Simulation summary

Q: What does r2SCAN+D4 give for Mg6SeS2Te3 (P31m)?
A: The unit cell volume (Z = 1) is 337.1 Å³ and the volume per atom is 28.09 Å³.

Q: What does rev-vdW-DF2 give for CuBa (R3̄m, No. 166)?
A: The unit cell volume (hexagonal axes) is 412.7 Å³ and the number of atoms in the cell is 12.